At the rMS-RPBEl level, LaNiAl3 (I-4m2) shows a volume of the unit cell of 196.2 Å³ and a number of formula units Z of 2.
According to PET-OMat-S (machine-learned potential), RbCsPtI6 (F-43m, cubic) has a volume of the unit cell of 1577 Å³, a number of formula units Z of 4 and a volume per atom of 43.80 Å³.
According to DFT (r2SCAN), CuAgSn (F-43m) has a volume of the unit cell (Z = 4) of 229.7 Å³.
At the DFT (r2SCAN) level, V2Ru4SiAs (P4/mmm) shows a volume of the unit cell of 105.8 Å³ and a number of atoms in the cell of 8.
According to r2SCAN+D3(BJ)-ATM, Sr2InGa3O8 (R-3m, rhombohedral) has a volume of the unit cell (hexagonal axes) of 548.2 Å³, a number of atoms in the cell of 42 and a volume per atom of 13.05 Å³.
According to r2SCAN+rVV10, Cs3Pm3NpS8 (R-3m, rhombohedral) has a volume of the unit cell (hexagonal axes, Z = 3) of 1437 Å³.
At the DFT (r2SCAN) level, Na2Ra (P63/mmc, hexagonal) shows a volume of the unit cell of 597.4 Å³, a number of formula units Z of 4 and a volume per atom of 49.78 Å³.
According to SCAN, CaSiN2 (I-42d) has a volume of the unit cell of 191.5 Å³, a number of atoms in the cell of 16 and a volume per atom of 11.97 Å³.
At the MACE-MPA-0+D3(BJ) (machine-learned potential) level, Ag4CdHgSi2Se2Te6 (Cm, monoclinic) shows a volume of the unit cell (32 atoms) of 945.5 Å³ and a volume per atom of 29.55 Å³.
At the MACE-MPA-0 (machine-learned potential) level, YSc3O8 (Cm, monoclinic) shows a volume of the unit cell (24 atoms) of 276.7 Å³.
At the TPSS level, ordered Cd0.25Mg0.75S (Cm, monoclinic) shows a volume of the unit cell of 379.7 Å³ and a number of atoms in the cell of 16.
At the DFT (r2SCAN) level, Rh4PdIn5 (P4/mmm) shows a volume of the unit cell of 166.4 Å³ and a number of atoms in the cell of 10.
According to DFT (LDA), Cs2TaOBr5 (I4mm, tetragonal) has a volume of the unit cell of 535.1 Å³, a number of atoms in the cell of 18 and a volume per atom of 29.73 Å³.
According to DFT (PBEsol), TiNb3C2P2 (P3m1, trigonal) has a volume of the unit cell of 104.3 Å³ and a number of atoms in the cell of 8.
According to DFT (PBEsol), LaNi2 (P6/mmm) has a volume of the unit cell (Z = 1) of 55.41 Å³.
According to r2SCAN+rVV10, SiS (Cmc21, orthorhombic) has a volume of the unit cell of 177.1 Å³ and a number of atoms in the cell of 8.